formula & symmetry & method & result \\
\hline
Ti2Nb & P21/m & r2SCAN & minimum Ti–Ti interatomic distance 2.72 Å; closest Ti–Nb contact distance 2.74 Å; minimum Nb–Nb interatomic distance 2.79 Å \\
Rb$_2$InBr$_3$ & C2/c & r2SCAN+rVV10 & closest In–Br contact distance 2.92 Å; closest Rb–Br contact distance 3.40 Å \\
Tl$_6$Br$_5$F & C2/m & r2SCAN+rVV10 & closest Tl–F contact distance 2.76 Å; closest Tl–Br contact distance 3.18 Å \\
Mg2Ge & P-62m & r2SCAN & closest Mg–Ge contact distance 2.67 Å \\
K$_3$AgU$_2$S$_6$ & C2/m & r2SCAN+rVV10 & closest U–S contact distance 2.71 Å; closest Ag–S contact distance 2.85 Å; closest K–S contact distance 3.08 Å \\
SmScSe$_3$ & Cmcm & r2SCAN & closest Sc–Se contact distance 2.64 Å; closest Sm–Se contact distance 2.88 Å \\
Mg5Au4Zn4 & I4/m & r2SCAN & closest Au–Zn contact distance 2.62 Å; closest Mg–Au contact distance 2.68 Å \\
Mg$_3$Cu$_2$AgIn$_3$ & P-62m & r2SCAN & closest Mg–Cu contact distance 2.75 Å; closest Mg–Ag contact distance 2.78 Å; closest Cu–In contact distance 2.92 Å \\
Na$_2$InBS$_4$ & I-4 & r2SCAN & closest B–S contact distance 1.94 Å; closest In–S contact distance 2.47 Å; closest Na–S contact distance 2.68 Å \\
Hf$_4$IrPt$_3$ & Pmm2 & r2SCAN & closest Hf–Ir contact distance 2.66 Å; closest Hf–Pt contact distance 2.71 Å \\
C12H16Cl4N2O6Pd & P-1 & r2SCAN+rVV10 & closest H–O contact distance 0.97 Å; closest N–H contact distance 1.03 Å; closest H–C contact distance 1.08 Å; closest C–O contact distance 1.22 Å; minimum C–C interatomic distance 1.38 Å; closest H–Cl contact distance 2.24 Å \\
CaSc2Pd4Ge4 & Immm & r2SCAN & minimum Ge–Ge interatomic distance 2.51 Å; closest Pd–Ge contact distance 2.52 Å; closest Sc–Ge contact distance 2.87 Å; closest Ca–Ge contact distance 3.04 Å \\